With PET-OMAD-S+D3(BJ) (machine-learned potential), we obtain for a sheet of Sn2S3Se (Pm) (2 layers) a cleavage energy of 0.55 J/m². With PBE+D3(BJ), we obtain for a 2D sheet of CdCl$_2$ (P$\bar{4}$m2) (3-layer stack) (remark: doubtful: the cell may not be fully relaxed) a cleavage energy of 0.19 J/m². Calculations on a 2D sheet of In$_2$SeS (P$\bar{3}$m1) (3-layer stack) with PBE+D3(BJ) yield a cleavage energy of 0.31 J/m². Calculations on a 2D sheet of 1T-TaSe$_2$ (1L nanosheet) with PBE+D3(BJ) yield a cleavage energy of 0.61 J/m². Calculations on a 2D sheet of Sn$_5$S$_9$Se (Cm) (2-layer stack) with PBE+D3(BJ) yield a cleavage energy of 0.35 J/m². With PBE+D3(BJ), we obtain for a 2D sheet of SnSSe (P6$_3$mc) (3-layer stack) a cleavage energy of 0.36 J/m². With PBE+D3(BJ), we obtain for a 2D sheet of H$_3$OF (Pnma) (2-layer stack) a cleavage energy of 0.16 J/m². Calculations on a sheet of PbTiBr6 (R3) (2 layers) with PBE+D3(BJ) yield a cleavage energy of 0.21 J/m². With PBE+D3(BJ), we obtain for a 2D sheet of CdGeCl$_6$ (R3) (2-layer stack) a cleavage energy of 0.18 J/m². With PBE+D3(BJ), we obtain for a 2D sheet of BiSbSeTe$_2$ (R3m) (1L nanosheet) a cleavage energy of 0.46 J/m². With PBE+D3(BJ), we obtain for a 2D sheet of 1T-HfS$_2$ (P$\bar{3}$m1) (3-layer stack) a cleavage energy of 0.41 J/m². With PBE+D3(BJ), we obtain for a 2D sheet of Pt$_2$HfSSe$_5$ (Cm) (1L nanosheet) a cleavage energy of 0.48 J/m². With optB88-vdW, we obtain for a sheet of WS2 (P63/mmc) (1 layer) a cleavage energy of 0.43 J/m². Calculations on a 2D sheet of Sn$_2$TiS$_4$Se$_2$ (Cm) (1L nanosheet) with r2SCAN+rVV10 yield a cleavage energy of 0.27 J/m². Calculations on a sheet of MnNi2Cl6 (C2/m) (2 layers) with rev-vdW-DF2 yield a cleavage energy of 0.24 J/m². With r2SCAN+D3(BJ), we obtain for a 2D sheet of Pt$_2$SSe$_3$ (Pm) (2-layer stack) a cleavage energy of 0.46 J/m². With PBE+D3(BJ), we obtain for a 2D sheet of 3R-NbSe$_2$ (1L nanosheet) a cleavage energy of 0.59 J/m². With rev-vdW-DF2, we obtain for a 2D sheet of InB$_2$N$_3$ (R$\bar{3}$c) (2-layer stack) a cleavage energy of 0.42 J/m². With LDA, we obtain for a 2D sheet of BN (P$\bar{6}$m2) (2-layer stack) a cleavage energy of 0.16 J/m². Calculations on a 2D sheet of SnTiF$_8$ (Cmmm) (2-layer stack) with LDA yield a cleavage energy of 0.49 J/m². Calculations on a 2D sheet of CdPbTe$_2$ (R3m) (1L nanosheet) with PET-OMat-S+D3(BJ) (machine-learned potential) yield a cleavage energy of 0.32 J/m². Calculations on a sheet of 1T-TiSe2 (P-3m1) (3 layers) with PBE+D3(BJ) yield a cleavage energy of 0.61 J/m². With PBE+D3(BJ), we obtain for a sheet of ZrSeTe (P3m1) (4 layers) a cleavage energy of 0.52 J/m². Calculations on a sheet of 3R-MoSSe (R3m) (1 layer) with PBE+D3(BJ) yield a cleavage energy of 0.56 J/m². With r2SCAN+D3(BJ), we obtain for a 2D sheet of MoW$_2$S$_5$Se (Cm) (2-layer stack) a cleavage energy of 0.47 J/m². With rev-vdW-DF2, we obtain for a 2D sheet of WTaS$_2$Te$_2$ (Cm) (1L nanosheet) a cleavage energy of 0.44 J/m². Calculations on a 2D sheet of WSSe (Cm) (2-layer stack) with MACE-MPA-0+D3(BJ) (machine-learned potential) yield a cleavage energy of 0.52 J/m². With MACE-MPA-0+D3(BJ) (machine-learned potential), we obtain for a 2D sheet of WMoSe$_4$ (C2/m) (2-layer stack) a cleavage energy of 0.51 J/m². With LDA, we obtain for a 2D sheet of PbGeO$_2$ (Pc) (2-layer stack) a cleavage energy of 0.35 J/m². Calculations on a 2D sheet of BiSb$_3$Te$_6$ (Cm) (2-layer stack) with PET-OMAD-S+D3(BJ) (machine-learned potential) yield a cleavage energy of 0.79 J/m². With vdW-DF-C09, we obtain for a sheet of VOClBr (Imm2) (3 layers) a cleavage energy of 0.41 J/m². Calculations on a 2D sheet of h-GaTe (2-layer stack) with LDA yield a cleavage energy of 0.15 J/m².